Calculations on Mg4Te3O [P-43m] with DFT-HSE06 yield a volume of 26.2 Å³/atom.